DFT results

r²SCAN predicts that Na2Pd3O4 in #71 has a minimum optical phonon frequency ω_min at the Γ point (imaginary modes negative) of 77.06 cm^-1. SevenNet-l3i5 (machine-learned potential) predicts that Ca2Pd3As in #166 has a minimum optical phonon frequency ω_min at the Γ point (imaginary modes negative) of 49.85 cm^-1. r²SCAN predicts that ordered Si0.5Ge0.5 in #186 (biaxially strained by +0.5% in the (10-10) plane) has a minimum optical phonon frequency ω_min at the Γ point (imaginary modes negative) of 67.82 cm^-1. PBEsol predicts that LiCuInAlTe4 in #82 (+3% axial strain along [110] at fixed cross-section) has a minimum optical phonon frequency ω_min at the Γ point (imaginary modes negative) of 48.79 cm^-1.